At the MS0 level, the (100) facet of AuHfNb [P4/nmm] (3.4 Å film) shows an E_vac − EF of 3.73 eV.
At the r2SCAN level, the (10-10) facet of Nb4Ru [R-3m] shows an E_vac − EF of 3.80 eV.
According to LDA, the (001) facet of NbSbTi [P4/nmm] (17.6 Å film) has an E_vac − EF of 3.64 eV.
At the r2SCAN level, the (110) facet of Cr2Hf [Fd-3m] (terminated by Cr over HfCr) shows an E_vac − EF of 3.75 eV.
At the r2SCAN level, the (10-10) facet of Al6La2Pd [P-3m1] (21.0 Å film) shows an E_vac − EF of 3.02 eV.
According to N12, the (100) facet of Hf2InRh2 [P4/mbm] (11.3 Å film) has an E_vac − EF of 3.47 eV.
At the r2SCAN level, the (010) facet of BaMg2Pt [Cmcm] (terminated by Ba over 2 Mg) shows an E_vac − EF of 2.09 eV.
At the r2SCAN level, the (100) surface of V5Co [Cmmm] shows an E_vac − EF of 3.77 eV.
At the HSE12s level, the (110) facet of AuHfPd2 [P4/mmm] (4.8 Å film) shows an E_vac − EF of 4.35 eV.
According to r2SCAN, the (100) facet of Ge3PtSr [I4mm] (terminated by Ge3PtSr over Ge3PtSr) has an E_vac − EF of 3.92 eV.
According to HSE06, a thin (001)-oriented layer of AgRu5Y6 (about 7 Å thick ({110} on the underlying cubic axes), with Fe for the outermost Ru) has an E_vac − EF of 3.48 eV.
According to r2SCAN, the (210) surface of Mn2PdGa8 [P4/mmm] has an E_vac − EF of 4.28 eV.
At the r2SCAN level, the (11-1) facet of C2Nb2Zr [C2/c] shows an E_vac − EF of 3.16 eV.
According to r2SCAN, the (10-10) facet of ScSe [P63/mmc] has an E_vac − EF of 3.59 eV.
At the HSE06 level, a (100) film of Pd8Au3 (about 8 Å thick ({510} on the underlying cubic axes), with Ni for the outermost Pd) (remark: doubtful) shows an E_vac − EF of 4.77 eV.
At the r2SCAN level, the (110) facet of PdSi2 [Cmce] (terminated by Si over Pd) shows an E_vac − EF of 4.74 eV.